First-principles data

HSE06 hybrid DFT run on Ge13Si4 (space group Fd-3m, #227) finished: cell volume V (136 atoms) = 3464 Å³